{"formula": "AuGeP", "sg": "P3m1", "xc": "HSE06 hybrid DFT", "unit cell volume (Z = 1) [Å³]": 52.71, "volume per atom [Å³]": 17.57}
{"formula": "orthorhombic KSrRu4P4", "sg": "Cmmm, no. 65", "xc": "r2SCAN meta-GGA", "cell volume V [Å³]": 379.2, "number of formula units Z": 2, "volume per atom [Å³]": 18.96}
{"formula": "MnZn", "sg": "P4/mmm", "xc": "TPSS", "cell volume V (2 atoms) [Å³]": 25.70}
{"formula": "Sn4PbGeSi2", "sg": "I-4", "xc": "HSE06 hybrid DFT", "unit cell volume [Å³]": 478.4, "number of formula units Z": 2, "volume per atom [Å³]": 29.90}
{"formula": "tetragonal SrCuBiAs", "sg": "P4/nmm, no. 129", "xc": "r2SCAN+rVV10", "unit-cell volume (Z = 2) [Å³]": 199.0}
{"formula": "monoclinic MgZn5CdO7", "sg": "Cm, no. 8", "xc": "DFT-LDA", "unit cell volume (28 atoms) [Å³]": 332.6, "volume per atom [Å³]": 11.88}
{"formula": "tetragonal W2Ta5Mo", "sg": "P4/mmm, no. 123", "xc": "PET-OMat-S (machine-learned potential)", "cell volume V (8 atoms) [Å³]": 138.5}
{"formula": "tetragonal SrPbCl4", "sg": "P4/mmm, no. 123", "xc": "rSCAN", "volume of the unit cell (6 atoms) [Å³]": 169.1}
{"formula": "monoclinic NbTaV2O8", "sg": "Pm, no. 6", "xc": "SevenNet-0 (machine-learned potential)", "cell volume V [Å³]": 140.9, "number of atoms in the cell": 12}
{"formula": "hexagonal ThRu3Si2", "sg": "P6/mmm, no. 191", "xc": "PET-OMat-S (machine-learned potential)", "unit-cell volume (Z = 1) [Å³]": 99.40}
{"formula": "trigonal BeAl2O4", "sg": "P-3m1, no. 164", "xc": "HSE06 hybrid DFT", "unit-cell volume [Å³]": 114.1, "number of formula units Z": 2}
{"formula": "trigonal Zn2SSe", "sg": "P3m1, no. 156", "xc": "DFT (PBEsol)", "unit cell volume [Å³]": 82.93, "number of formula units Z": 1}
{"formula": "tetragonal Ba2ScAg3Sb4", "sg": "P-4m2, no. 115", "xc": "r2SCAN+rVV10", "unit cell volume [Å³]": 277.1, "number of atoms in the cell": 10}
{"formula": "LaY3Se8", "sg": "Cm", "xc": "PET-OMAD-S+D3(BJ) (machine-learned potential)", "cell volume (24 atoms) [Å³]": 609.8, "volume per atom [Å³]": 25.41}
{"formula": "hexagonal La2O2S", "sg": "P-3m1", "xc": "MACE-MPA-0 (machine-learned potential)", "unit-cell volume [Å³]": 99.53, "number of formula units Z": 1}
{"formula": "cubic CoGa4", "sg": "Im-3m, no. 229", "xc": "r2SCAN meta-GGA", "volume of the conventional unit cell (Z = 2) [Å³]": 166.7, "volume per atom [Å³]": 16.67}